Computed values

Fe<sub>5</sub>Al<sub>6</sub> (Immm, No. 71)
functional: MEAM (force field)
conventional cell volume: 295.0 Å³
number of formula units Z: 2
volume per atom: 13.41 Å³

Sc3NpS6 (P21/m)
functional: r2SCAN
conventional cell volume: 414.0 Å³
number of formula units Z: 2

NbBi (I4<sub>1</sub>md, No. 109)
functional: PW91
conventional cell volume: 185.9 Å³
number of atoms in the cell: 8

ZnBr2 (I41/acd)
functional: PBE
remark: it relaxed far from the starting structure
conventional cell volume (Z = 32): 3537 Å³